{"compound": "SrPdAsO6", "space_group": "P312, No. 149", "method": "r2SCAN", "constant-volume heat capacity at 50 K [J/(mol K)]": 27.0, "constant-volume heat capacity at 100 K [J/(mol K)]": 68.4, "constant-volume heat capacity at 200 K [J/(mol K)]": 130.5, "constant-volume heat capacity at 298 K [J/(mol K)]": 168.3, "constant-volume heat capacity at 600 K [J/(mol K)]": 207.0, "constant-volume heat capacity at 1000 K [J/(mol K)]": 217.8}
{"compound": "Tl2PdCl6", "space_group": "Fm-3m, No. 225", "method": "r²SCAN+rVV10", "constant-volume heat capacity at 50 K [J/(mol K)]": 99.0, "constant-volume heat capacity at 100 K [J/(mol K)]": 153.9, "constant-volume heat capacity at 200 K [J/(mol K)]": 198.0, "constant-volume heat capacity at 298 K [J/(mol K)]": 211.5, "constant-volume heat capacity at 600 K [J/(mol K)]": 221.4, "constant-volume heat capacity at 1000 K [J/(mol K)]": 223.2}
{"compound": "rhombohedral Bi2Se3", "space_group": "R-3m", "method": "r²SCAN+rVV10", "constant-volume heat capacity at 50 K [J/(mol K)]": 65.0, "constant-volume heat capacity at 100 K [J/(mol K)]": 102.5, "constant-volume heat capacity at 200 K [J/(mol K)]": 118.5, "constant-volume heat capacity at 298 K [J/(mol K)]": 122.0, "constant-volume heat capacity at 600 K [J/(mol K)]": 124.0, "constant-volume heat capacity at 1000 K [J/(mol K)]": 124.5, "measured": "heat capacity 132.6 J/(mol K) (single crystal, 298.15 K, low-temperature calorimetry)"}
{"compound": "La6TaO12", "space_group": "R-3, No. 148", "method": "r2SCAN", "constant-volume heat capacity at 50 K [J/(mol K)]": 89, "constant-volume heat capacity at 100 K [J/(mol K)]": 209, "constant-volume heat capacity at 200 K [J/(mol K)]": 350, "constant-volume heat capacity at 298 K [J/(mol K)]": 407, "constant-volume heat capacity at 600 K [J/(mol K)]": 454, "constant-volume heat capacity at 1000 K [J/(mol K)]": 467}
{"compound": "lead sesquioxide (Pb2O3)", "space_group": "P21/c, No. 14", "method": "r2SCAN", "constant-volume heat capacity at 50 K [J/(mol K)]": 33.0, "constant-volume heat capacity at 100 K [J/(mol K)]": 60.0, "constant-volume heat capacity at 200 K [J/(mol K)]": 92.5, "constant-volume heat capacity at 298 K [J/(mol K)]": 107.0, "constant-volume heat capacity at 600 K [J/(mol K)]": 119.5, "constant-volume heat capacity at 1000 K [J/(mol K)]": 123.0, "measured": "heat capacity 107.7 J/(mol K) (298.15 K)"}
{"compound": "KSrNb2O6F", "space_group": "Immm, No. 71", "method": "r2SCAN", "constant-volume heat capacity at 50 K [J/(mol K)]": 45, "constant-volume heat capacity at 100 K [J/(mol K)]": 110, "constant-volume heat capacity at 200 K [J/(mol K)]": 185, "constant-volume heat capacity at 298 K [J/(mol K)]": 219, "constant-volume heat capacity at 600 K [J/(mol K)]": 256, "constant-volume heat capacity at 1000 K [J/(mol K)]": 267}
{"compound": "Li16Ta2ON8", "space_group": "R-3, No. 148", "method": "r2SCAN", "constant-volume heat capacity at 50 K [J/(mol K)]": 30, "constant-volume heat capacity at 100 K [J/(mol K)]": 127, "constant-volume heat capacity at 200 K [J/(mol K)]": 343, "constant-volume heat capacity at 298 K [J/(mol K)]": 475, "constant-volume heat capacity at 600 K [J/(mol K)]": 613, "constant-volume heat capacity at 1000 K [J/(mol K)]": 651}
{"compound": "Ba2AlRuO6", "space_group": "Fm-3m, No. 225", "method": "r2SCAN", "constant-volume heat capacity at 50 K [J/(mol K)]": 25, "constant-volume heat capacity at 100 K [J/(mol K)]": 79, "constant-volume heat capacity at 200 K [J/(mol K)]": 161, "constant-volume heat capacity at 298 K [J/(mol K)]": 200, "constant-volume heat capacity at 600 K [J/(mol K)]": 235, "constant-volume heat capacity at 1000 K [J/(mol K)]": 244}
{"compound": "orthorhombic potassium rhodanide (KSCN)", "method": "r2SCAN", "constant-volume heat capacity at 50 K [J/(mol K)]": 32.0, "constant-volume heat capacity at 100 K [J/(mol K)]": 54.4, "constant-volume heat capacity at 200 K [J/(mol K)]": 70.0, "constant-volume heat capacity at 298 K [J/(mol K)]": 78.0, "constant-volume heat capacity at 600 K [J/(mol K)]": 88.4, "constant-volume heat capacity at 1000 K [J/(mol K)]": 94.0, "measured": "heat capacity 88.53 J/(mol K) (298 K)"}
{"compound": "Al5P3Se3", "space_group": "Pmm2, No. 25", "method": "r2SCAN", "constant-volume heat capacity at 50 K [J/(mol K)]": 52, "constant-volume heat capacity at 100 K [J/(mol K)]": 116, "constant-volume heat capacity at 200 K [J/(mol K)]": 199, "constant-volume heat capacity at 298 K [J/(mol K)]": 234, "constant-volume heat capacity at 600 K [J/(mol K)]": 263, "constant-volume heat capacity at 1000 K [J/(mol K)]": 271}
{"compound": "PbSnTe2", "space_group": "R-3m, No. 166", "method": "r²SCAN+rVV10", "constant-volume heat capacity at 50 K [J/(mol K)]": 69.6, "constant-volume heat capacity at 100 K [J/(mol K)]": 90.4, "constant-volume heat capacity at 200 K [J/(mol K)]": 97.2, "constant-volume heat capacity at 298 K [J/(mol K)]": 98.8, "constant-volume heat capacity at 600 K [J/(mol K)]": 99.6, "constant-volume heat capacity at 1000 K [J/(mol K)]": 99.6}
{"compound": "GeMoO4", "space_group": "I41md, No. 109", "method": "r²SCAN+U", "constant-volume heat capacity at 50 K [J/(mol K)]": 8.4, "constant-volume heat capacity at 100 K [J/(mol K)]": 33.6, "constant-volume heat capacity at 200 K [J/(mol K)]": 80.4, "constant-volume heat capacity at 298 K [J/(mol K)]": 107.4, "constant-volume heat capacity at 600 K [J/(mol K)]": 136.2, "constant-volume heat capacity at 1000 K [J/(mol K)]": 144.6}
{"compound": "Sr2LuIrO6", "space_group": "P21/c, No. 14", "method": "r2SCAN", "constant-volume heat capacity at 50 K [J/(mol K)]": 45, "constant-volume heat capacity at 100 K [J/(mol K)]": 104, "constant-volume heat capacity at 200 K [J/(mol K)]": 173, "constant-volume heat capacity at 298 K [J/(mol K)]": 205, "constant-volume heat capacity at 600 K [J/(mol K)]": 236, "constant-volume heat capacity at 1000 K [J/(mol K)]": 244}
{"compound": "Ba2MgO3", "space_group": "C2/c, No. 15", "method": "r2SCAN", "constant-volume heat capacity at 50 K [J/(mol K)]": 34.8, "constant-volume heat capacity at 100 K [J/(mol K)]": 71.4, "constant-volume heat capacity at 200 K [J/(mol K)]": 111.0, "constant-volume heat capacity at 298 K [J/(mol K)]": 128.4, "constant-volume heat capacity at 600 K [J/(mol K)]": 143.4, "constant-volume heat capacity at 1000 K [J/(mol K)]": 147.6}
{"compound": "RbNdTe4", "space_group": "P4/nbm, No. 125", "method": "r²SCAN+rVV10", "constant-volume heat capacity at 50 K [J/(mol K)]": 88.2, "constant-volume heat capacity at 100 K [J/(mol K)]": 127.2, "constant-volume heat capacity at 200 K [J/(mol K)]": 143.4, "constant-volume heat capacity at 298 K [J/(mol K)]": 147.0, "constant-volume heat capacity at 600 K [J/(mol K)]": 148.8, "constant-volume heat capacity at 1000 K [J/(mol K)]": 149.4}
{"compound": "Heusler Co2MnGe", "method": "r2SCAN", "constant-volume heat capacity at 50 K [J/(mol K)]": 12.0, "constant-volume heat capacity at 100 K [J/(mol K)]": 47.6, "constant-volume heat capacity at 200 K [J/(mol K)]": 80.8, "constant-volume heat capacity at 298 K [J/(mol K)]": 90.4, "constant-volume heat capacity at 600 K [J/(mol K)]": 97.2, "constant-volume heat capacity at 1000 K [J/(mol K)]": 98.8}
{"compound": "Cs2CaEuBi2", "space_group": "P-4m2, No. 115", "method": "r²SCAN+rVV10", "constant-volume heat capacity at 50 K [J/(mol K)]": 103.8, "constant-volume heat capacity at 100 K [J/(mol K)]": 133.2, "constant-volume heat capacity at 200 K [J/(mol K)]": 145.2, "constant-volume heat capacity at 298 K [J/(mol K)]": 147.6, "constant-volume heat capacity at 600 K [J/(mol K)]": 149.4, "constant-volume heat capacity at 1000 K [J/(mol K)]": 149.4}
{"compound": "Cs5Au3H", "space_group": "I4/mcm, No. 140", "method": "r2SCAN", "constant-volume heat capacity at 50 K [J/(mol K)]": 175.5, "constant-volume heat capacity at 100 K [J/(mol K)]": 193.5, "constant-volume heat capacity at 200 K [J/(mol K)]": 205.2, "constant-volume heat capacity at 298 K [J/(mol K)]": 213.3, "constant-volume heat capacity at 600 K [J/(mol K)]": 220.5, "constant-volume heat capacity at 1000 K [J/(mol K)]": 223.2}
{"compound": "Ti2Nb2C3", "space_group": "C2/m, No. 12", "method": "r2SCAN", "constant-volume heat capacity at 50 K [J/(mol K)]": 9.8, "constant-volume heat capacity at 100 K [J/(mol K)]": 42.7, "constant-volume heat capacity at 200 K [J/(mol K)]": 95.9, "constant-volume heat capacity at 298 K [J/(mol K)]": 126.7, "constant-volume heat capacity at 600 K [J/(mol K)]": 159.6, "constant-volume heat capacity at 1000 K [J/(mol K)]": 168.7}
{"compound": "Ca3Al2(SeO3)6", "space_group": "R-3c, No. 167", "method": "r2SCAN", "constant-volume heat capacity at 50 K [J/(mol K)]": 81, "constant-volume heat capacity at 100 K [J/(mol K)]": 226, "constant-volume heat capacity at 200 K [J/(mol K)]": 423, "constant-volume heat capacity at 298 K [J/(mol K)]": 534, "constant-volume heat capacity at 600 K [J/(mol K)]": 661, "constant-volume heat capacity at 1000 K [J/(mol K)]": 699}
{"compound": "orthorhombic CaCl2", "space_group": "Pnnm", "method": "r²SCAN+rVV10", "constant-volume heat capacity at 50 K [J/(mol K)]": 24.9, "constant-volume heat capacity at 100 K [J/(mol K)]": 48.6, "constant-volume heat capacity at 200 K [J/(mol K)]": 65.7, "constant-volume heat capacity at 298 K [J/(mol K)]": 70.5, "constant-volume heat capacity at 600 K [J/(mol K)]": 73.8, "constant-volume heat capacity at 1000 K [J/(mol K)]": 74.4, "measured": "heat capacity 72.59 J/(mol K)"}
{"compound": "Hf3GeO8", "space_group": "P-43m, No. 215", "method": "r2SCAN", "constant-volume heat capacity at 50 K [J/(mol K)]": 30, "constant-volume heat capacity at 100 K [J/(mol K)]": 85, "constant-volume heat capacity at 200 K [J/(mol K)]": 169, "constant-volume heat capacity at 298 K [J/(mol K)]": 218, "constant-volume heat capacity at 600 K [J/(mol K)]": 274, "constant-volume heat capacity at 1000 K [J/(mol K)]": 289}
{"compound": "Rb2MnCrS4", "space_group": "Fddd, No. 70", "method": "r²SCAN+rVV10", "constant-volume heat capacity at 50 K [J/(mol K)]": 74.4, "constant-volume heat capacity at 100 K [J/(mol K)]": 122.4, "constant-volume heat capacity at 200 K [J/(mol K)]": 166.4, "constant-volume heat capacity at 298 K [J/(mol K)]": 182.4, "constant-volume heat capacity at 600 K [J/(mol K)]": 194.4, "constant-volume heat capacity at 1000 K [J/(mol K)]": 197.6}
{"compound": "In2PaBr6", "space_group": "P21/c, No. 14", "method": "r²SCAN+rVV10", "constant-volume heat capacity at 50 K [J/(mol K)]": 150.3, "constant-volume heat capacity at 100 K [J/(mol K)]": 195.3, "constant-volume heat capacity at 200 K [J/(mol K)]": 216.0, "constant-volume heat capacity at 298 K [J/(mol K)]": 220.5, "constant-volume heat capacity at 600 K [J/(mol K)]": 223.2, "constant-volume heat capacity at 1000 K [J/(mol K)]": 224.1}
{"compound": "Dy4Rh7Ge6", "space_group": "Im-3m, No. 229", "method": "r2SCAN", "constant-volume heat capacity at 50 K [J/(mol K)]": 128, "constant-volume heat capacity at 100 K [J/(mol K)]": 282, "constant-volume heat capacity at 200 K [J/(mol K)]": 379, "constant-volume heat capacity at 298 K [J/(mol K)]": 403, "constant-volume heat capacity at 600 K [J/(mol K)]": 418, "constant-volume heat capacity at 1000 K [J/(mol K)]": 422}
{"compound": "YMnTe3", "space_group": "P21/m, No. 11", "method": "r²SCAN+rVV10", "constant-volume heat capacity at 50 K [J/(mol K)]": 61.5, "constant-volume heat capacity at 100 K [J/(mol K)]": 100.5, "constant-volume heat capacity at 200 K [J/(mol K)]": 117.5, "constant-volume heat capacity at 298 K [J/(mol K)]": 121.5, "constant-volume heat capacity at 600 K [J/(mol K)]": 124.0, "constant-volume heat capacity at 1000 K [J/(mol K)]": 124.5}
{"compound": "Cu3NbTeSe3", "space_group": "R3m, No. 160", "method": "r2SCAN", "constant-volume heat capacity at 50 K [J/(mol K)]": 68.8, "constant-volume heat capacity at 100 K [J/(mol K)]": 135.2, "constant-volume heat capacity at 200 K [J/(mol K)]": 177.6, "constant-volume heat capacity at 298 K [J/(mol K)]": 188.8, "constant-volume heat capacity at 600 K [J/(mol K)]": 196.8, "constant-volume heat capacity at 1000 K [J/(mol K)]": 198.4}
{"compound": "RuIrF6", "space_group": "R-3, No. 148", "method": "r2SCAN", "constant-volume heat capacity at 50 K [J/(mol K)]": 26.4, "constant-volume heat capacity at 100 K [J/(mol K)]": 69.6, "constant-volume heat capacity at 200 K [J/(mol K)]": 130.4, "constant-volume heat capacity at 298 K [J/(mol K)]": 160.0, "constant-volume heat capacity at 600 K [J/(mol K)]": 188.0, "constant-volume heat capacity at 1000 K [J/(mol K)]": 195.2}
{"compound": "α′-gallium(III) sulfide (Ga2S3)", "space_group": "Cc, No. 9", "method": "r2SCAN", "constant-volume heat capacity at 50 K [J/(mol K)]": 28.5, "constant-volume heat capacity at 100 K [J/(mol K)]": 61.0, "constant-volume heat capacity at 200 K [J/(mol K)]": 97.0, "constant-volume heat capacity at 298 K [J/(mol K)]": 110.5, "constant-volume heat capacity at 600 K [J/(mol K)]": 121.0, "constant-volume heat capacity at 1000 K [J/(mol K)]": 123.5, "measured": "heat capacity 25 cal/(mol K) (298 K)"}
{"compound": "Sc5Si3", "space_group": "P63/mcm, No. 193", "method": "r2SCAN", "constant-volume heat capacity at 50 K [J/(mol K)]": 28.0, "constant-volume heat capacity at 100 K [J/(mol K)]": 96.0, "constant-volume heat capacity at 200 K [J/(mol K)]": 160.8, "constant-volume heat capacity at 298 K [J/(mol K)]": 180.0, "constant-volume heat capacity at 600 K [J/(mol K)]": 194.4, "constant-volume heat capacity at 1000 K [J/(mol K)]": 197.6}
{"compound": "beta-yttrium pyrosilicate (Y2Si2O7)", "method": "r2SCAN", "constant-volume heat capacity at 50 K [J/(mol K)]": 24, "constant-volume heat capacity at 100 K [J/(mol K)]": 73, "constant-volume heat capacity at 200 K [J/(mol K)]": 145, "constant-volume heat capacity at 298 K [J/(mol K)]": 187, "constant-volume heat capacity at 600 K [J/(mol K)]": 242, "constant-volume heat capacity at 1000 K [J/(mol K)]": 262}
{"compound": "SrZnSn", "space_group": "P63/mmc, No. 194", "method": "r2SCAN", "constant-volume heat capacity at 50 K [J/(mol K)]": 36.9, "constant-volume heat capacity at 100 K [J/(mol K)]": 60.0, "constant-volume heat capacity at 200 K [J/(mol K)]": 70.5, "constant-volume heat capacity at 298 K [J/(mol K)]": 72.9, "constant-volume heat capacity at 600 K [J/(mol K)]": 74.4, "constant-volume heat capacity at 1000 K [J/(mol K)]": 74.7}